Calculated properties

r2SCAN+rVV10 gives CaBaK2Cl6 (P2_1/c, no. 14) an energy above hull (E_hull) of 53 meV/atom, an E_coh of 4.05 eV per atom and a mass density of 2.51 g/cm^3.